Calculated properties

## La6CoIrPt2 (R3)
DFT (r2SCAN) results
permittivity at 633 nm (ε1): -2.7
permittivity at 633 nm (ε2): 18

## tetragonal Li<sub>2</sub>Ti<sub>2</sub>Ir<sub>2</sub>GaSi (P-4m2)
DFT (r2SCAN) results
permittivity at 633 nm (ε1): 27
permittivity at 633 nm (ε2): 12

## Zr6RhBi (Pm-3)
DFT (r2SCAN) results
permittivity at 633 nm (ε1): -16
permittivity at 633 nm (ε2): 27

## rhombohedral BaPtSn<sub>2</sub> (R-3m)
DFT (r2SCAN) results
permittivity at 633 nm (ε1): 0.74
permittivity at 633 nm (ε2): 9.3

## monoclinic Ca<sub>3</sub>Pt<sub>4</sub>Al<sub>7</sub> (C2/m)
DFT (r2SCAN) results
permittivity at 633 nm (ε1): -11
permittivity at 633 nm (ε2): 17

## tetragonal ZrIrPtIn (I-4m2)
DFT (r2SCAN) results
permittivity at 633 nm (ε1): 11
permittivity at 633 nm (ε2): 26

## monoclinic Mg<sub>4</sub>PdPt (C2/m)
DFT (r2SCAN) results
permittivity at 633 nm (ε1): -9.6
permittivity at 633 nm (ε2): 11

## HfTi2Ni2 (P4/mbm)
DFT (r2SCAN) results
permittivity at 633 nm (ε1): -3.4
permittivity at 633 nm (ε2): 20

## rhombohedral Ba<sub>2</sub>Pd<sub>3</sub>Ag (R-3m)
DFT (r2SCAN) results
permittivity at 633 nm (ε1): 1.1
permittivity at 633 nm (ε2): 16

## TiP-type ZrAs (P63/mmc)
DFT (r2SCAN) results
permittivity at 633 nm (ε1): -2.9
permittivity at 633 nm (ε2): 16

## rhombohedral Sc<sub>5</sub>In<sub>2</sub> (R-3m)
DFT (r2SCAN) results
permittivity at 633 nm (ε1): -0.11
permittivity at 633 nm (ε2): 20

## Nb4V3Mo4 (C2/m)
DFT (r2SCAN) results
permittivity at 633 nm (ε1): -3.5
permittivity at 633 nm (ε2): 29

## Y3Ni3In (Cmcm)
DFT (r2SCAN) results
permittivity at 633 nm (ε1): -3.4
permittivity at 633 nm (ε2): 18

## Nb2Ru5Ir (Pbam)
DFT (r2SCAN) results
permittivity at 633 nm (ε1): 3.0
permittivity at 633 nm (ε2): 30

## rhombohedral Sb<sub>4</sub>Se<sub>3</sub> (R-3m)
r2SCAN+rVV10 results
permittivity at 633 nm (ε1): 23
permittivity at 633 nm (ε2): 33

## tetragonal BaCu<sub>5</sub>GaP<sub>2</sub> (P4/mmm)
DFT (r2SCAN) results
permittivity at 633 nm (ε1): 1.9
permittivity at 633 nm (ε2): 12